Calculated properties

N4 Sc3 Ti1 (space group R-3m)
functional: r²SCAN
formation energy per atom: -2.1 eV per atom